Pb3As4O9 in R3m / HSE06 / formation energy -1.19 eV per atom
Sc5CsS8 in C2/m / r2SCAN / energy above hull 2 meV/atom / cohesive energy 5.35 eV/atom / density 3.15 g/cm³
half-Heusler PdScSb, vacant Pd site, in the growth limit that most favours this defect / r2SCAN with HSE06 band edges (remark: further charges may be stable) / formation energy with Fermi level at valence band top (charge 0) 0.59 eV
AlMn5Nb2B2 in P4/mbm / r2SCAN + SOC / spin magnetisation 0.74 T
PuKGe2Br8 in P-1 / HSE06 / calculated least direct gap 2.97 eV
Zn2Au2Ag in C2/m / r2SCAN / elastic constant (C44) 44.2 GPa / elastic constant (C55) 28.3 GPa / elastic constant (C66) 49.0 GPa / elastic constant (C15) 17.0 GPa / elastic constant (C25) -5.1 GPa / elastic constant (C35) -6.2 GPa
cubic diamond (C), substitutional Au / DD-RSH-CAM / relaxation energy (electron capture at charge +1) 0.11 eV / mean phonon energy (electron capture at charge +1) 111 meV / emission width at 300 K (electron capture at charge +1) 0.26 eV
Mg3La in P6_3/mmc / r2SCAN / reflectance (450 nm) 59 % / reflectance (550 nm) 66 % / reflectance (633 nm) 65 % / reflectance (650 nm) 64 %